AgAuZnSiS4 (space group I-4) (+2% biaxial strain in the (001) plane) was studied in B1WC, where its calculated energy gap equals 1.77 eV. tetragonal Cr<sub>5</sub>Nb<sub>2</sub>W<sub>2</sub>O<sub>18</sub> (space group #102) was studied in a study of an altermagnet's splitting in HSE06 (with r2SCAN+U's k-mesh correction) (remark: from a coarse k-mesh), where its mean altermagnetic spin-splitting energy calculated with the HSE06 hybrid functional equals 0.357 eV. Ca2HgCuP2 (space group P-6m2) was studied in HSE06 hybrid DFT, where its ΔH<sub>f</sub> equals -0.63 eV per atom. Within r2SCAN meta-GGA, NiHf2S4 (space group Cm) (at 600 K) is found to have a κ<sub>L</sub> ∥ a (within one 100 nm grain) of 1.8 W/m·K, a κ<sub>L</sub> along b in a single 100 nm grain of 3.4 W/m·K and an intragrain lattice thermal conductivity along c for a grain size of 100 nm of 2.8 W/m·K. Within r2SCAN with HSE06 band edges, a C dopant on an O site in NASICON-type RbSn<sub>2</sub>(PO<sub>4</sub>)<sub>3</sub> (Wyckoff position 18f (0.04, 0.22, 0.2)) is found to have a (-/2-) thermodynamic transition level above the valence band edge of 4.83 eV and a (-/2-) thermodynamic transition level below the conduction band edge of 0.87 eV. Within WC, PtCo3 (space group Pm-3m) is found to have a Debye temperature from elastic constants of 437.4 K. Within HSE06 hybrid DFT, CsNp2S5 (space group Immm) is found to have a calculated energy gap of 0.26 eV. Within r2SCAN+rVV10 with HSE06 band edges, interstitial Te in orthorhombic ordered Sr<sub>0.25</sub>Ca<sub>0.75</sub>Te (space group #65) is found to have a (+/0) thermodynamic transition level above the valence band edge of 0.23 eV and a (+/0) thermodynamic transition level below the conduction band edge of 2.08 eV.